## AgGe$_{2}$Te$_{3}$ (Immm)
r2SCAN+rVV10 results
energy above hull: 24 meV/atom
cohesive energy: 3.18 eV/atom
states at Fermi level: 0.41 per eV per atom
unenhanced Sommerfeld coefficient: 5.82 mJ/(mol K²)
density: 6.99 g/cm³
formation energy with spin-orbit coupling: -0.038 eV/atom

## RhHf$_{3}$C (Cmcm)
r²SCAN results
energy above hull: 34 meV/atom
cohesive energy: 7.24 eV/atom
states at Fermi level: 0.91 per eV per atom
unenhanced Sommerfeld coefficient: 10.75 mJ/(mol K²)
density: 12.94 g/cm³
formation energy with spin-orbit coupling: -0.816 eV/atom

## Pt$_{4}$RhNi$_{3}$ (I4/mmm)
r²SCAN results
energy above hull: 17 meV/atom
cohesive energy: 5.36 eV/atom
states at Fermi level: 1.16 per eV per atom
unenhanced Sommerfeld coefficient: 21.84 mJ/(mol K²)
density: 16.25 g/cm³
formation energy with spin-orbit coupling: -0.092 eV/atom

## Ba$_{2}$F$_{5}$ (Ibam)
r²SCAN results
energy above hull: 19 meV/atom
cohesive energy: 4.78 eV/atom
states at Fermi level: 0.13 per eV per atom
unenhanced Sommerfeld coefficient: 2.17 mJ/(mol K²)
density: 5.18 g/cm³

## GaPt$_{6}$V (P4/mmm)
r²SCAN results
energy above hull: 0.0 meV/atom
cohesive energy: 5.72 eV/atom
states at Fermi level: 0.63 per eV per atom
unenhanced Sommerfeld coefficient: 11.92 mJ/(mol K²)
density: 18.05 g/cm³
formation energy with spin-orbit coupling: -0.494 eV/atom

## Sr$_{5}$Ba$_{2}$ (C2/c)
r²SCAN results
energy above hull: 0.0 meV/atom
cohesive energy: 1.91 eV/atom
states at Fermi level: 0.44 per eV per atom
unenhanced Sommerfeld coefficient: 7.28 mJ/(mol K²)
density: 2.86 g/cm³

## Pt$_{3}$RhNb$_{4}$ (P4/mmm)
r²SCAN results
energy above hull: 20 meV/atom
cohesive energy: 6.67 eV/atom
states at Fermi level: 0.66 per eV per atom
unenhanced Sommerfeld coefficient: 12.56 mJ/(mol K²)
density: 13.73 g/cm³
formation energy with spin-orbit coupling: -0.640 eV/atom

## Sn$_{3}$Pd$_{2}$Ba (C2/m)
r²SCAN results
energy above hull: 67 meV/atom
cohesive energy: 3.95 eV/atom
states at Fermi level: 0.40 per eV per atom
unenhanced Sommerfeld coefficient: 5.70 mJ/(mol K²)
density: 7.97 g/cm³
formation energy with spin-orbit coupling: -0.607 eV/atom